First-principles data

We ran DFT (PBEsol) on TiNiGe2 (P4/nmm) and found that its heat of formation is -0.53 eV per atom.
When Y2ZrIr2In3 (Amm2) is calculated with DFT (r2SCAN), the C_abs/V of a small sphere in water (400–700 nm) is 16 μm²/μm³ and the C_abs/V of a small sphere in water (700–1350 nm) is 4.7 μm²/μm³.
We ran HSE06+D3 on Sb2Te3 (R-3m) and found that its heat of formation is -0.13 eV per atom. Experiment gives it a formation enthalpy of -56.49 kJ/mol, or -0.1171 eV/atom (273 K, metal solution calorimetry).
We ran r²SCAN+U on Sr3NiNb2O9 (P-3m1) and found that its conduction-band effective mass parallel to the ab plane is 1.0 mₑ and its electron effective mass along c is 2.0 mₑ.
We ran DFT (r2SCAN) on a (100) slab of Rb2NaHgF6 (I4/m) (9.2 Å thin film) and found that its average nearest-neighbor distance ⟨dNN⟩ is 2.241 angstrom, its z_max − z_min of the slab's atomic positions is 8.435 angstrom and its shortest interatomic distance is 2.040 angstrom.
When Tl3ScSe3 (P21/m) is calculated with r²SCAN+rVV10, the E_above_hull is 5 meV/atom, the atomisation energy per atom is 3.78 eV per atom, the crystal density is 7.35 g cm⁻³ and the E_form (SOC) is -0.960 eV per atom.
When Na2TlMnCl8 (P-1) is calculated with r²SCAN+U+rVV10 shifted to the HSE06 gap, the calculated absorption onset energy minus bandgap is 0.05 eV, the threshold energy for direct absorption of 10 per micrometer is 3.01 eV, the direct optical absorption coefficient α at λ = 589 nm is 0.00 per μm and the maximum theoretical PV efficiency for a 0.5-micrometer-thick absorber (direct absorption only) is 14.0 %.
We ran r²SCAN+rVV10 shifted to the HSE06 gap on Cs2Y2PuS6 (C2/m) and found that its long-wavelength limit of the optical refractive index n∞ is 2.13, its electronic part of the relative permittivity (εel) is 4.52, its index of refraction at 589 nm is 2.25, its long-wavelength birefringence is 0.169, its optical birefringence at 589 nm is 0.253 and its threshold energy for direct absorption of 1 per micrometer is 2.30 eV.
We ran r²SCAN+rVV10 on Na2CaOsCl8 (P2/m) and found that its avg. Bader vol. (Na) is 9.2 Å^3, its avg. Bader vol. (Ca) is 13.6 Å^3, its avg. Bader vol. (Os) is 13.8 Å^3 and its avg. Bader vol. (Cl) is 31.6 Å^3.
We ran hybrid DFT (HSE06) on NbCo4Al (F-43m) (-0.75% [001] uniaxial strain) and found that its cell volume per atom is 11.7 Å3/atom.
When half-Heusler ThRhSb is calculated with r²SCAN+rVV10 and r²SCAN (remark: signs depend on the cell's orientation), the piezoelectric stress coefficient e14 is 0.26 C/m2.
We ran DFT (r2SCAN) on La2RuRh3As4 (P-4m2) and found that its bulk resistivity times mean free path along the axis where the product is largest is 66.6 ×10⁻¹⁶ Ω m².